{"formula": "Na2UF8", "sg": "I4/mmm", "xc": "HSE06", "unit cell volume [Å³]": 329.9, "number of formula units Z": 2}
{"formula": "Ga1 Se8 Zr4", "sg": "F-43m", "xc": "r2SCAN+rVV10", "unit cell volume [Å³]": 1262, "number of atoms in the cell": 52}
{"formula": "Li2O", "sg": "Fm-3m", "xc": "RPBE", "unit cell volume [Å³]": 105.3, "number of formula units Z": 4, "volume per atom [Å³]": 8.774}
{"formula": "Ta3S2", "sg": "I4/mmm", "xc": "HSE06+D3(BJ)", "remark": "doubtful: this method may have relaxed the cell to another structure than the given one", "unit cell volume (10 atoms) [Å³]": 153.4, "volume per atom [Å³]": 15.34}
{"formula": "VPt3", "sg": "Pm-3m", "xc": "SevenNet-l3i5 (machine-learned potential)", "unit cell volume [Å³]": 60.50, "number of formula units Z": 1}
{"formula": "Ga4 In1 P5", "sg": "I-4", "xc": "r2SCAN+rVV10", "unit cell volume [Å³]": 421.1, "number of formula units Z": 2, "volume per atom [Å³]": 21.06}
{"formula": "Al1 Hg1 Sc1 Se2 Te2", "sg": "C2", "xc": "PET-MAD-S 1.6 (machine-learned potential)", "unit cell volume (Z = 2) [Å³]": 440.3, "volume per atom [Å³]": 31.45}
{"formula": "Al1 Mo1 N2", "sg": "P3m1", "xc": "PBEsol", "unit cell volume (4 atoms) [Å³]": 44.18, "volume per atom [Å³]": 11.04}
{"formula": "Pb2 Se3 Sn1", "sg": "Immm", "xc": "r2SCAN+rVV10", "unit cell volume (Z = 2) [Å³]": 339.0}
{"formula": "H6 I1 Tl1", "sg": "R-3m", "xc": "PBEsol", "unit cell volume (hexagonal axes, Z = 3) [Å³]": 277.1}
{"formula": "Co1 Ni1 Sn1 Y2", "sg": "Pm", "xc": "r2SCAN", "unit cell volume [Å³]": 100.4, "number of formula units Z": 1}
{"formula": "La2YGe", "sg": "P4/mmm", "xc": "SCAN+rVV10", "unit cell volume (4 atoms) [Å³]": 109.6}